PET-OMAD-S (machine-learned potential) predicts that rhombohedral Cu4InY3O8 in R-3m has a unit cell volume (hexagonal axes) of 707.6 Å³, a number of formula units Z of 3 and a volume per atom of 14.74 Å³. GGA-PBE gives tetragonal SnHfPb2O6 in P4/mmm a volume of the unit cell of 141.0 Å³, a number of atoms in the cell of 10 and a volume per atom of 14.10 Å³. r²SCAN+rVV10 gives rhombohedral Ag4CaBr8 in R-3m a unit cell volume (hexagonal axes, 39 atoms) of 1086 Å³. PET-OMat-S (machine-learned potential) gives monoclinic Co2NiSe4 a volume of the conventional unit cell of 230.9 Å³, a number of formula units Z of 2 and a volume per atom of 16.49 Å³.